compound & symmetry & theory & calculated least direct gap by G0W0 with spin-orbit coupling [eV] & calculated excess of the least direct gap over the band gap by G0W0 with spin-orbit coupling [eV] \\
\hline
KBa2SiO4F & I4/mcm & G0W0@r2SCAN (with r2SCAN's spin-orbit coupling added) & 7.41 & 0.32 \\
Ca$_3$MgSnTe$_5$ & R3m & G0W0@r2SCAN (with r2SCAN's spin-orbit coupling added) & 1.95 & 0.00 \\
Al$_2$GeS & I$\bar{4}$2d & G0W0@r2SCAN (with r2SCAN's spin-orbit coupling added) & 2.38 & 0.37 \\